When C18H14ClNO4 (space group P-1, No. 2) is calculated with r²SCAN+rVV10, the electron DOS effective mass is 17 m_0, the Nc at room temperature is 1.8e+21 cm⁻³, the energy of the next conduction band above the lowest one is 0.03 eV, the valence-band hole effective mass is 3.1 m_0, the effective hole mass for density of states calculations is 7.1 m_0 and the hole effective density of states (Nv) at room temperature is 4.7e+20 cm⁻³.